1. Ni2NaK3Cl9 [P-3m1, No. 164]: r²SCAN+U local magnetic moment on Ni 1.52 μB
2. filled skutterudite CeFe4P12 [Im-3], at 300 K: DFT (r2SCAN) monoisotopic lattice thermal conductivity 21 W/m-K, isochoric heat capacity Cv 2.48 MJ/(m³ K), specific-heat-weighted anharmonic phonon linewidth in percent of frequency 0.28, cubic force at classical thermal amplitudes (% of harmonic) 12